SrLaCuIn [No. 216] by r2SCAN-L => cell volume 467.4 Å³, number of formula units Z 4